Computed values

Zn<sub>3</sub>Ga<sub>2</sub>Ge<sub>3</sub>N<sub>8</sub> [Cmm2, No. 35], cadmium atom occupying a gallium lattice site (Cd<sub>Ga</sub>) (site 1 of 2), 1 in 4 by r²SCAN -> density of states within about 0.4 eV of the Fermi energy 0.099 states/eV per atom
SiGe (Ge content 25%)–SiGe (Ge content 68.75%) heterointerface on a (001) Si substrate by HSE06 + spin-orbit coupling -> conduction band lineup (Si<sub>0.3125</sub>Ge<sub>0.6875</sub> measured from Si<sub>0.75</sub>Ge<sub>0.25</sub>) 0.169 eV, valence band lineup (Si<sub>0.75</sub>Ge<sub>0.25</sub> measured from Si<sub>0.3125</sub>Ge<sub>0.6875</sub>) -0.453 eV, calculated E<sub>g</sub>(Si<sub>0.75</sub>Ge<sub>0.25</sub>) 0.935 eV, calculated E<sub>g</sub>(Si<sub>0.3125</sub>Ge<sub>0.6875</sub>) 0.651 eV
C<sub>6</sub>H<sub>7</sub>BrO<sub>4</sub> [P2<sub>1</sub>, No. 4] by r²SCAN+rVV10 -> stiffness coefficient c<sub>11</sub> 26.2 GPa, stiffness coefficient c<sub>12</sub> 1.7 GPa, stiffness coefficient c<sub>13</sub> 0.5 GPa, stiffness coefficient c<sub>22</sub> 26.5 GPa, stiffness coefficient c<sub>23</sub> 7.0 GPa, stiffness coefficient c<sub>33</sub> 24.7 GPa
Ge<sub>2</sub>SnTe<sub>4</sub> [C2/m, No. 12], -2.4% biaxial strain in the (001) plane by r²SCAN -> distance from Te to its farthest first-shell neighbor 3.110 Å, lattice strain Δd/d<sub>0</sub> of the (001) planes 2.671 %
Ca<sub>4</sub>N<sub>2</sub>ClI [P-6m2, No. 187], -3% uniaxial strain along [11-20], other dimensions held by HSE06 (remark: without LO-TO splitting) -> highest phonon wavenumber at q = 0 (without LO–TO splitting) 517 cm-1
Ni6Ge2Sb [P-62m] by r²SCAN -> Sb 5s orbital occupancy per atom 1.6, E<sub>F</sub>-referenced center of mass of the occupied Sb 5s partial DOS -11.13 eV, Sb 5p orbital occupancy per atom 3.6, E<sub>F</sub>-referenced center of mass of the occupied Sb 5p partial DOS -5.29 eV
SrLa<sub>7</sub>Mn<sub>8</sub>O<sub>24</sub> [Pm-3m, No. 221] by r²SCAN+U -> volume per atom 11.8 A^3/atom
TaAgAu<sub>2</sub> [P4/mmm, No. 123] by r²SCAN -> absorptive part of the interband relative permittivity at 0.5 eV 69, absorptive part of the interband relative permittivity at 0.75 eV 34, absorptive part of the interband relative permittivity at 1 eV 27, absorptive part of the interband relative permittivity at 1.25 eV 28, absorptive part of the interband relative permittivity at 1.5 eV 20, absorptive part of the interband relative permittivity at 2 eV 14
NaGeSbO<sub>5</sub> [C2/c, No. 15] by r²SCAN -> Na RMS displacement per axis at 0 K 0.073 Å, Ge RMS displacement per axis at 0 K 0.034 Å, Sb RMS displacement per axis at 0 K 0.029 Å, O RMS displacement per axis at 0 K 0.057 Å
Ba2RhZrO6 [Fm-3m] by r²SCAN -> net magnetic moment μ 0.10 μB/atom
BCdGaO$_4$ [Ccc2, no. 37] by r²SCAN -> volume per atom 13.0 A^3/atom
LaFeIn [C2/m, No. 12] by r²SCAN -> average iron spin moment with its induced spin polarisation included 1.96 Bohr magnetons
ScHf2Rh4Zn [R-3m] by r²SCAN -> first-neighbor distance r(Hf–Rh) 2.68 Å, first-neighbor distance r(Sc–Rh) 2.72 Å, first-neighbor distance r(Rh–Zn) 2.76 Å
Ti<sub>4</sub>CN<sub>3</sub> [R-3m, No. 166] by r²SCAN -> bulk modulus B<sub>0</sub> 288 GPa
HfNb3C4 [Cmmm] by r²SCAN -> electric field gradient V<sub>zz</sub> at Hf -2.26 ×10²¹ V/m², η of the EFG at Hf 0.03, abs(C<sub>Q</sub>) for Hf 184 MHz, maximum hafnium nuclear quadrupole resonance (NQR) frequency 39.5 MHz
CaIn<sub>4</sub> [Imma, No. 74] by r²SCAN -> stiffness coefficient c<sub>11</sub> 55.1 GPa, stiffness coefficient c<sub>12</sub> 39.0 GPa, stiffness coefficient c<sub>13</sub> 37.0 GPa, stiffness coefficient c<sub>22</sub> 45.4 GPa, stiffness coefficient c<sub>23</sub> 37.1 GPa, stiffness coefficient c<sub>33</sub> 55.9 GPa
CuPd3O8 [C2/m] by r²SCAN+rVV10 -> calculated E<sub>g</sub> (1L) 0.19 eV, calculated E<sub>g</sub>,dir (monolayer) 0.43 eV
GaAlNP [P-4m2] by r²SCAN+rVV10+SOC -> density of states within about 0.4 eV of the Fermi energy 0.079 states/eV per atom
CrMnFe2 [F-43m] by r²SCAN -> modulus of rigidity 77.3 GPa, Young's modulus 190 GPa, transverse contraction ratio 0.23, density ρ 7.33 g/cc, bulk modulus (K) 118 GPa, universal anisotropic index 0.81
Ba<sub>2</sub>GeP<sub>2</sub> [P2<sub>1</sub>/c, No. 14] by r²SCAN + spin-orbit coupling (remark: The undoped crystal's own electrons and holes change the coefficient by 10 μV/K or more up to 10¹⁸ per cm³ at 600 K and up to 10¹⁹ at 900 K, and the second set's often at heavier doping and lower temperature too. Those values, of which some even have their sign reversed, hang on the gap, and on giving electrons and holes the same relaxation time. r2SCAN usually makes a gap too narrow. HSE06 gives these bands a gap of 0.94 eV) -> electrical conductivity per relaxation time σ/τ of the undoped material in its most conductive direction at 600 K 0.015 ×10¹⁸ per Ω m s, electrical conductivity per relaxation time σ/τ of the undoped material in its most conductive direction at 900 K 0.26 ×10¹⁸ per Ω m s, undoped electrical conductivity over relaxation time along the second principal axis at 600 K 0.0083 ×10¹⁸ per Ω m s, undoped electrical conductivity over relaxation time along the second principal axis at 900 K 0.14 ×10¹⁸ per Ω m s, undoped conductivity-to-relaxation-time ratio in the third most conductive principal direction at 600 K 0.0065 ×10¹⁸ per Ω m s, undoped conductivity-to-relaxation-time ratio in the third most conductive principal direction at 900 K 0.092 ×10¹⁸ per Ω m s
TaPdCu<sub>4</sub> [F-43m, No. 216] by optB88-vdW -> density of states within about 0.4 eV of the Fermi energy 0.453 states/eV per atom
La<sub>2</sub>Y<sub>3</sub>Mg [P-1, No. 2] by r²SCAN -> DOS at E<sub>F</sub> 1.13 per eV per atom
Pt<sub>6</sub>BBi<sub>2</sub> [C2/m, No. 12] by r²SCAN -> calculated band gap in the presence of spin-orbit coupling 0.00 eV
Ge<sub>3</sub>Sn<sub>8</sub>C [P3m1, No. 156], -3% biaxial strain in the (0001) plane by r²SCAN -> volume per atom 27.6 A^3/atom